| crystal | space group | method | result |
|---|---|---|---|
| GeIn₄S₄Si | P2₁/m | DFT-HSE06 | energy above competing phases 19 meV/atom |
| CsH₄O₅Ta | Imm2 | DFT-r2SCAN | energy above competing phases 3 meV/atom |
| LaLiOTe | P4/nmm | r²SCAN+rVV10 | energy above competing phases -2 meV/atom |
| AsLa₅Sb₃ | P6₃/mcm | DFT-r2SCAN | energy above competing phases 36 meV/atom; states at Fermi level 0.60 per eV per atom |
| barium antimonide (Ba₃Sb₂) | P3̄m1 | DFT-PBE | energy above competing phases 21 meV/atom |
| lithium cadmium arsenide (Li₆Cd₃As₄) | R3m | DFT-r2SCAN | energy above competing phases 20 meV/atom |
| rubidium lanthanum fluoride (Rb₃LaF₆) | R3 | DFT-r2SCAN | energy above competing phases 51 meV/atom |
| BC₂U₂ | I4/mmm | DFT-r2SCAN | energy above competing phases -23 meV/atom; states at Fermi level 0.67 per eV per atom |
| Rb2B11C | P4mm | DFT-r2SCAN | energy above competing phases 14 meV/atom; cohesive energy 5.56 eV/atom |
| Pr2Tc3O9 | P-3c1 | DFT-r2SCAN | energy above competing phases 33 meV/atom |
| platinum aluminum silicide (PtAlSi) | F4̄3m | DFT-r2SCAN | energy above competing phases -30 meV/atom; states at Fermi level 0.30 per eV per atom |
| tetragonal CoS | - | DFT-r2SCAN | energy above competing phases 146 meV/atom |
| I₄MgPo₂Sb₂ | P3m1 | HSE06+D3 | energy above competing phases 24 meV/atom |
| AuC₃Na₅O₉ | P1̄ | DFT-r2SCAN | energy above competing phases 40 meV/atom |
| titanium copper gallium silicide (TiCuGaSi) | Pmmm | r²SCAN+rVV10 | energy above competing phases 86 meV/atom; states at Fermi level 0.28 per eV per atom |
| IrTeBr | P-3m1 | r²SCAN+rVV10 | energy above competing phases 33 meV/atom |
| F₂O₅Te₃ | P2₁ | r²SCAN+rVV10 | energy above competing phases 27 meV/atom |
| barium calcium aluminum germanide (Ba₂CaAl₃Ge₃) | P3̄1m | DFT-r2SCAN | energy above competing phases 37 meV/atom |
| sodium vanadium fluoride (NaV₂F₆) | C2/m | r²SCAN+rVV10 | energy above competing phases 17 meV/atom |
| O₅SeTlV | Pna2₁ | DFT-r2SCAN | energy above competing phases -17 meV/atom |
| simple cubic P | - | optB86b-vdW | energy above competing phases 65 meV/atom |
| cesium rubidium copper selenide (CsRbCu₂Se₂) | P2₁/m | r²SCAN+rVV10 | energy above competing phases 1 meV/atom; cohesive energy 3.36 eV/atom |
| copper nickel sulfide (CuNiS₆) | P2/m | r²SCAN+rVV10 | energy above competing phases 51 meV/atom |
| 15R-CSi | - | DFT-PBE | energy above competing phases 2 meV/atom |